Calculated properties

According to GFN1-xTB (tight binding), In4As3Sb (P3m1) has a volume of the conventional unit cell of 237.2 Å³, a number of formula units Z of 1 and a volume per atom of 29.65 Å³.
According to HISS, PbSnPd6In4 (C2/m) has a volume of the unit cell of 430.1 Å³ and a number of formula units Z of 2.
At the rev-vdW-DF2 level, ReTiTe4 (P-3m1) shows a unit-cell volume (12 atoms) of 316.5 Å³.
At the DFT-r2SCAN level, HfGaAuO3 (P21/c) shows a cell volume V (24 atoms) of 320.6 Å³.